First-principles data

Mg2Ta7V2Be32C26 (P4/mmm, #123)
functional: GGA-PBEsol
bulk modulus B_0: 221 GPa

Sr3CaSn4O12 (Pm, #6)
functional: r²SCAN
maximum phonon frequency: 746 1/cm
frequency of the uppermost LO branch as q → 0: 745 1/cm
arithmetic mean of the phonon frequencies: 317 1/cm
Debye temperature θ_D from the average phonon frequency: 609 K
width of the widest forbidden frequency range between phonon bands: 44 1/cm
ZPE: 59.0 meV atom⁻¹

MgGa2SiP4 (I-42m, #121), with the lattice vectors of MgGa2SiAs4
functional: DFT-LDA
calculated minimum direct band gap: 0.952 eV

WRu2Be (Fm-3m)
functional: r²SCAN
volume: 13 Å^3/atom

YV2Ga2 (I4/mmm)
functional: GGA-PBEsol
volume: 17 Å^3/atom

WCu3 (Pm-3m)
functional: HSE03
remark: doubtful
lowest zone-center optical phonon frequency (negative if imaginary): 124.1 1/cm

C18H14ClNO2 (P21, #4)
functional: r²SCAN+rVV10
electron effective mass m_n* (density of states): 13 mₑ
effective density of states at the conduction band edge at 300 K: 1.2e+21 cm⁻³
energy separation to the next conduction band: 0.00 eV
hole effective mass: 8.6 mₑ
m*_DOS,h: 9.5 mₑ
effective density of states in the valence band at 300 K: 7.4e+20 cm⁻³

Zr2Si0.5Ir0.5 (I4/mcm, #140), randomly substituted solid solution
functional: r²SCAN
heat of mixing: 45.4 meV atom⁻¹
regular-solution coefficient of the mixing energy: 0.545 eV per shared site
density ρ: 8.21 g/cm^3
volume in excess of the Vegard's law prediction: -0.8 %